r²SCAN+U gives orthorhombic vanadium(II) fluoride (space group Pmn2<sub>1</sub>) (temperature: 300) a r2SCAN+U BTE 4ph share of heat-carrying phonon scattering at T = 300 K of 13.0 % and a thermal-conductivity-weighted median phonon mean free path Λ<sub>50</sub> at 300 K (Boltzmann transport, r2SCAN with Hubbard U) of 17.9 nm.
r²SCAN+U predicts that monoclinic BaSr<sub>2</sub>Y<sub>2</sub>Cu<sub>2</sub>PtO<sub>10</sub> (space group C2/m) (temperature: 300, grain: 20) has a r2SCAN+U BTE 4ph share of heat-carrying phonon scattering at T = 300 K of 20.9 % and a thermal-conductivity-weighted median phonon mean free path Λ<sub>50</sub> at 300 K (Boltzmann transport, r2SCAN with Hubbard U) of 2.2 nm.
r²SCAN+U predicts that tetragonal Cu<sub>2</sub>ZnO<sub>3</sub> (space group I-4m2) (temperature: 300) has a r2SCAN+U BTE 4ph share of heat-carrying phonon scattering at T = 300 K of 12.6 %, a thermal-conductivity-weighted median phonon mean free path Λ<sub>50</sub> at 300 K (Boltzmann transport, r2SCAN with Hubbard U) of 44.5 nm and a r2SCAN+U isotope effect P = κ<sub>pure</sub>/κ<sub>nat</sub> − 1 on the lattice thermal conductivity at 300 K of 4.2 %.